PBEsol run on trigonal CdGeN2 in P3m1 finished: unit cell volume (4 atoms) = 53.79 Å³
HSE06 run on Ba2CaWO6 in Fm-3m finished: unit cell volume = 591.7 Å³, number of formula units Z = 4, volume per atom = 14.79 Å³
r²SCAN+D4 run on monoclinic AlGa3N3Sb in Cm finished: cell volume (Z = 2) = 230.0 Å³
r²SCAN+rVV10 run on tetragonal AuPb3S4 in I4/mmm finished: cell volume (32 atoms) = 805.4 Å³
r2SCAN run on rhombohedral CdK4Rb2P2Te in R-3m finished: conventional cell volume (hexagonal axes, Z = 3) = 1226 Å³, volume per atom = 40.88 Å³
PET-OMat-S (machine-learned potential) run on TaFeNi2 in Amm2 finished: unit-cell volume = 196.5 Å³, number of formula units Z = 4
GFN1-xTB (tight binding) run on trigonal W2S3Se in P-3m1 finished: volume of the conventional unit cell = 209.9 Å³, number of formula units Z = 2, volume per atom = 17.49 Å³
r2SCAN run on LiMgAlF6 in P321 finished: cell volume (27 atoms) = 268.9 Å³, volume per atom = 9.960 Å³
r²SCAN+rVV10 run on trigonal CuTe in P-3m1 finished: unit cell volume = 93.84 Å³, number of formula units Z = 2
LDA run on hexagonal GaPtZr in P63/mmc finished: conventional cell volume = 98.64 Å³, number of atoms in the cell = 6
r2SCAN run on monoclinic Ge4SeTe3 in Cm finished: unit cell volume = 431.4 Å³, number of formula units Z = 2, volume per atom = 26.96 Å³
PET-MAD-S 1.6 (machine-learned potential) run on hexagonal AgLuO2 in P63/mmc finished: unit cell volume (8 atoms) = 124.7 Å³, volume per atom = 15.59 Å³